Calculated properties

CsTlHg₂Se₄ in #121, treated as non-magnetic
functional: HSE06
mean atomic volume: 33 Å3/atom

RuIrNi₄Si₆ in #25
functional: HSE06
formation enthalpy: -0.6 eV/atom

sodium stannate trihydrate (Na₂Sn(OH)₆) in #148, positive charge carriers (holes)
functional: r2SCAN + SOC
remark: The holes are so heavy that they may hop rather than move in bands, which the calculation assumes
maximum PF/τ at room temperature: 14 ×10¹⁰ W/(m K² s)
maximum PF/τ at 600 K: 13 ×10¹⁰ W/(m K² s)
maximum PF/τ at 900 K: 13 ×10¹⁰ W/(m K² s)

chromium disulfide (CrS₂) in #166
functional: r2SCAN+rVV10
site-resolved magnetic moment (Cr): 2.52 Bohr magnetons
site-resolved magnetic moment (S): -0.17 Bohr magnetons